BaAu3 (#166) by r²SCAN → ε2 at 3 eV excluding the intraband (Drude) term 7.3, ε2 at 5 eV excluding the intraband (Drude) term 5.8
Ir3Si4(100) on top of AlInAs2(001) [zincblende (100)] by r2SCAN+rVV10 (remark: this method failed a lab check: work of separation) → work per unit area to separate the interface into two free surfaces 1.70 J/m^2
NbNiRhPt (#119) by r²SCAN (remark: metallic, and in good metals electrons carry most of the heat) → Pugh ratio (K/G) 2.38, speed of sound (longitudinal) 5.52 km/s, S-wave velocity VS 2.87 km/s, average sound speed v_avg 3.21 km/s, T_Debye 394 K, minimum phonon thermal conductivity 1.1 W/(m·K)
La3Zn2Ga (P4/mmm) by r²SCAN → modulus of elasticity in shear 25.4 GPa, elastic modulus 65.1 GPa, Poisson's ratio σ 0.28, ρ_calc 6.42 g/cc, bulk modulus 49.9 GPa, universal anisotropy index A^U 0.65
Ba2CuWO6 (#139) by r²SCAN → number of 5p electrons per barium atom in filled states 5.9, centre of gravity of the occupied Ba 5p states with respect to the top of the valence band -10.88 eV, number of 3d electrons per copper atom in filled states 9.2, centre of gravity of the occupied Cu 3d states with respect to the top of the valence band -2.06 eV, number of 5d electrons per tungsten atom in filled states 3.1, centre of gravity of the occupied W 5d states with respect to the top of the valence band -4.58 eV
Y6SiAs2S3 (#12) by r²SCAN → unscreened Drude plasma energy 4.25 eV, lowest bare plasma energy over all polarisations 4.18 eV, lowest-energy plasmon 16.85 eV, total solar absorptance of an opaque surface 61 %, light transmittance τv of a 10 nm layer 55 %, spectral width of the indefinite-permittivity range 0.00 eV
In7GeIrO8 (F-43m), holes by r2SCAN+SOC (remark: The undoped crystal's own electrons and holes change the coefficient by 10 μV/K or more up to 10¹⁸ per cm³ at 600 K and up to 10²⁰ at 900 K, and the second set's often at heavier doping and lower temperature too. Those values, of which some even have their sign reversed, hang on the gap, and on giving electrons and holes the same relaxation time. r2SCAN usually makes a gap too narrow. HSE06 gives these bands a gap of 1.29 eV; The holes are so heavy that they may hop rather than move in bands, which the calculation assumes) → thermopower at 900 K for a doping level of 1e+18 cm⁻³ -338 μV K⁻¹, thermopower at 900 K for a doping level of 1e+19 cm⁻³ -39 μV K⁻¹, thermopower at 900 K for a doping level of 1e+20 cm⁻³ 406 μV K⁻¹, thermopower at 900 K for a doping level of 1e+21 cm⁻³ 220 μV K⁻¹
LaRh3Sb (#74) by r²SCAN → CIELAB lightness L* 79, a* value 1, b* 5, chroma C* 5
tetradymite-type Bi2TeSe2 by r2SCAN+rVV10 shifted to the HSE06 gap → computed excess of the optical onset over the energy gap 0.16 eV, direct-transition absorption onset at α = 10 × 10⁴ cm⁻¹ 1.75 eV, linear absorption coefficient (direct transitions, 589 nm) 50 per μm, ideal solar cell efficiency η (thickness L = 0.5 μm, direct absorption) 28.6 %
PtTi9O20 (P21212) by r²SCAN → modulus of elasticity in shear 95 GPa, elastic modulus 251 GPa
MgTa4Ru5 (#123) by r²SCAN → CIELAB lightness L* 77, a* value -3, b* -2, chroma C* 4
α-NaFeO2-type SrHfN2 by HSE06+SOC → intrinsic Seebeck coefficient at 600 K -363 μV K⁻¹, intrinsic Seebeck coefficient at 900 K -296 μV K⁻¹